Calculated properties

We ran r²SCAN with spin–orbit coupling on C12H13NO3 (P21) and found that its r²SCAN bandgap including SOC is 4.05 eV.